Simulation summary

With PBEsol, we obtain for cubic monocalcium silicate perovskite a volume of the conventional unit cell of 45.55 Å³ and a number of atoms in the cell of 5. Calculations on AgCu₇O₄ (silver copper oxide) [P2/m] with PET-OMAD-S (machine-learned potential) yield a volume of the conventional unit cell (12 atoms) of 156.4 Å³. Calculations on WSnTe₄ (tungsten tin telluride) [P3m1] with r2SCAN+rVV10 yield a volume of the conventional unit cell of 176.2 Å³ and a number of atoms in the cell of 6. Calculations on PbTiBr6 [R3] with LDA yield a volume of the conventional unit cell (hexagonal axes, 24 atoms) of 708.3 Å³. Calculations on Li₂Ba₂PAs [Pmm2] with PBE yield a volume of the conventional unit cell of 159.6 Å³ and a number of formula units Z of 1. With r2SCAN, we obtain for Zn6GaAl3O12 [Cm] a volume of the conventional unit cell (44 atoms) of 469.2 Å³. Calculations on In₂Sb₂Te₅Se [Pm] with BEEF-vdW yield a volume of the conventional unit cell (10 atoms) of 335.8 Å³. Calculations on ScGaPAs [P3m1] with PBEsol yield a volume of the conventional unit cell (Z = 1) of 96.98 Å³ and a volume per atom of 24.25 Å³. With rMS-RPBEl, we obtain for HfMoZr₄N₆ (hafnium molybdenum zirconium nitride) [Pm] a volume of the conventional unit cell of 140.1 Å³ and a number of atoms in the cell of 12. With r2SCAN+rVV10, we obtain for HgZn₃TeSe₃ [R3m] a volume of the conventional unit cell (hexagonal axes, 24 atoms) of 607.7 Å³ and a volume per atom of 25.32 Å³. With PBEsol, we obtain for the Li-Ag-Bi compound Li₂AgBi [F-43m] a volume of the conventional unit cell of 303.9 Å³ and a number of atoms in the cell of 16. With r2SCAN, we obtain for perovskite potassium trifluoronickelate [Pm-3m] a volume of the conventional unit cell of 64.40 Å³, a number of atoms in the cell of 5 and a volume per atom of 12.88 Å³. Calculations on Zr₂CN [Pmmn] with LDA yield a volume of the conventional unit cell (8 atoms) of 96.86 Å³. Calculations on ZnAt₂ [P-3m1] with HSE06+D3 yield a volume of the conventional unit cell (3 atoms) of 106.7 Å³ and a volume per atom of 35.57 Å³. Calculations on Sc2IrCu [Fm-3m] with r2SCAN yield a volume of the conventional unit cell (Z = 4) of 268.7 Å³. Calculations on SiSn [C2/m] with LDA yield a volume of the conventional unit cell of 415.7 Å³ and a number of atoms in the cell of 16.